At the HSE06 level, α-GaPO₄ shows a cell volume of 239.9 Å³ and a number of formula units Z of 3.